Calculated properties

r2SCAN predicts that BaN2 (space group C2/c, monoclinic) has a unit cell volume of 223.0 Å³ and a number of atoms in the cell of 12.